DFT results

Nb3W2Mo3 (Immm, #71) was studied in r2SCAN, where its electronic DOS at the Fermi energy equals 0.48 per eV per atom.
Within r2SCAN, La2Ag3Sn6 (Cmcm, #63) is found to have an electronic DOS at the Fermi energy of 0.39 per eV per atom.